Calculated properties

r2SCAN predicts that Pd5Sb2Te2 [C2/m] has a width of the hyperbolic region of 0.00 eV and a mean ε2 over 800–2500 nm (interband only, no Drude term) of 52.

r2SCAN predicts that tetragonal Rh2PtZn4 [I4/mmm] has a width of the hyperbolic region of 0.00 eV and a mean ε2 over 800–2500 nm (interband only, no Drude term) of 26.

r2SCAN gives tetragonal BaFe2C2 [I4/mmm] a width of the hyperbolic region of 0.00 eV and a mean ε2 over 800–2500 nm (interband only, no Drude term) of 24.

r2SCAN gives orthorhombic Ca2Pt5Si3 [Ibam] a width of the hyperbolic region of 0.00 eV and a mean ε2 over 800–2500 nm (interband only, no Drude term) of 43.